Calculated properties

Crystal; Symmetry; System; Functional; Result
delafossite copper aluminum dioxide; R3̄m; temperature: 300 K; r2SCAN; "wavenumber below which vibrational modes carry 50% of the heat current 143 cm-1; wavenumber below which vibrational modes carry 90% of the heat current 378 cm-1"
Y7H2O7F5; C2/m; -; r2SCAN+U ΔSCF, scaled to measurement; estimated lowest 4f→5d absorption energy of Ce³⁺ 2.51 eV